Calculated properties

tialite (Al$_{2}$TiO$_{5}$), +2% uniaxial strain along [001] by HSE06+BSE → binding energy E$_{b}$ of the lowest-energy direct exciton 1.030 eV, spectral position of the lowest-energy bright exciton 4.009 eV, n(589 nm) with excitonic effects 2.054 [experimental value: unstrained Al2TiO5 (orthorhombic, Cmcm): refractive index = 1.98 (at 589 nm, least principal value)]
CuBC4N4 in P-43m, -2.4% biaxial strain in the (111) plane by HSE06+BSE → binding energy E$_{b}$ of the lowest-energy direct exciton 1.508 eV, spectral position of the lowest-energy bright exciton 3.493 eV, n(589 nm) with excitonic effects 1.973
Ba2CaB6O12 in R-3 by HSE06+BSE → binding energy E$_{b}$ of the lowest-energy direct exciton 1.063 eV, spectral reflectance at 589 nm 7.101 %, refractive index n (λ = 589 nm) 1.726
wakefieldite (YVO$_{4}$) by HSE06+BSE → binding energy E$_{b}$ of the lowest-energy direct exciton 1.082 eV, spectral position of the lowest-energy bright exciton 3.916 eV, n(589 nm) with excitonic effects 2.119 [experimental value: refractive index = 2.1 (tetragonal, single crystal, average index)]
cubic MgSnF$_{6}$ in Fm-3m, on the lattice of MgTiF6 by HSE06+BSE → binding energy E$_{b}$ of the lowest-energy direct exciton 2.579 eV, spectral position of the lowest-energy bright exciton 6.173 eV, n(589 nm) with excitonic effects 1.430
CH4N2Se in P21212 by HSE06+BSE → binding energy E$_{b}$ of the lowest-energy direct exciton 1.817 eV, spectral position of the lowest-energy bright exciton 3.536 eV
hexagonal La$_{2}$O$_{3}$ in P-3m1, +1.8% shear strain between [11-20] and [1-100] by HSE06+BSE (remark: doubtful) → binding energy E$_{b}$ of the lowest-energy direct exciton 0.478 eV, n(589 nm) with excitonic effects 2.200 [experimental value: unstrained La2O3 (P-3m1): refractive index = 1.89 (at 2000 nm)]
rhombohedral AgBC$_{4}$PN$_{3}$ in R3m, -2.4% uniaxial strain along [11-20] by HSE06+BSE → binding energy E$_{b}$ of the lowest-energy direct exciton 2.822 eV, spectral position of the lowest-energy bright exciton 3.623 eV
MgTiF6 in Fm-3m by HSE06+BSE → binding energy E$_{b}$ of the lowest-energy direct exciton 3.607 eV, spectral position of the lowest-energy bright exciton 4.599 eV, n(589 nm) with excitonic effects 1.563
trigonal ScAl$_{5}$N$_{6}$ in P31m, on the lattice of GaAl5N6 by HSE06+BSE → binding energy E$_{b}$ of the lowest-energy direct exciton 0.479 eV, spectral position of the lowest-energy bright exciton 5.086 eV, n(589 nm) with excitonic effects 2.256
orthorhombic MgTeMoO$_{6}$ in P2$_{1}$2$_{1}$2 by HSE06+BSE → binding energy E$_{b}$ of the lowest-energy direct exciton 0.810 eV, spectral position of the lowest-energy bright exciton 3.440 eV, lowest photon energy hν with α ≥ 10 μm⁻¹ 3.374 eV, spectral reflectance at 589 nm 15.94 %, refractive index n (λ = 589 nm) 2.329
NaMgAsO4 in I-4, at 10 GPa by HSE06+BSE → binding energy E$_{b}$ of the lowest-energy direct exciton 1.516 eV, spectral position of the lowest-energy bright exciton 5.510 eV, n(589 nm) with excitonic effects 1.687